## amorphous Si60Al27B13 oxide
r2SCAN with HSE06's shift results
remark: a learned potential made the glass
calculated Tauc gap: 6.971 eV
refractive index at 633 nm: 1.509

## monoclinic Cs3 Nb9 Sb7 in C2/m
r2SCAN+rVV10 results
volume: 27.0 Å³ per atom

## rhombohedral F12 Ga1 Na6 in R-3
r2SCAN results
mean electron mass: 3.80 electron masses

## ZnGa2Te4 in P-42m
r2SCAN50 results
volume: 29.8 Å³ per atom

## hexagonal Cu1 Ga3 La2 in P-6m2
r2SCAN results
field gradient Vzz (La): -4.10 ×10²¹ V/m²
field gradient's asymmetry (La): 0.00
quadrupole coupling size (La): 20.4 MHz
highest NQR line (La): 4.37 MHz
field gradient Vzz (Cu): 8.58 ×10²¹ V/m²
field gradient's asymmetry (Cu): 0.00

## rhombohedral Mg2 Se4 Te1 Zn3 in R3m, [1-100] axis strained uniaxially by -2.4%
HSE06 results
lowest optical phonon at the zone centre (negative if imaginary): 27.72 cm⁻¹

## monoclinic InVO4 in C2/m, (110) surface, ending in O over O and In
r2SCAN results
tensile surface stress averaged over directions: 1.9 N/m

## orthorhombic Al1 Ba3 Sb3 in Cmce
r2SCAN + SOC results
remark: The undoped crystal's own electrons and holes change the coefficient by 10 μV/K or more up to 10¹⁸ per cm³ at 600 K and up to 10¹⁹ at 900 K, and the second set's often at heavier doping and lower temperature too. Those values hang on the gap, and on giving electrons and holes the same relaxation time. r2SCAN usually makes a gap too narrow. HSE06 gives these bands a gap of 0.80 eV
undoped conductivity over relaxation time (a, 300 K): 5.2e-06 ×10¹⁸ per Ω m s
undoped conductivity over relaxation time (a, 600 K): 0.0068 ×10¹⁸ per Ω m s
undoped conductivity over relaxation time (a, 900 K): 0.089 ×10¹⁸ per Ω m s
undoped conductivity over relaxation time (b, 300 K): 6.7e-06 ×10¹⁸ per Ω m s
undoped conductivity over relaxation time (b, 600 K): 0.010 ×10¹⁸ per Ω m s
undoped conductivity over relaxation time (b, 900 K): 0.15 ×10¹⁸ per Ω m s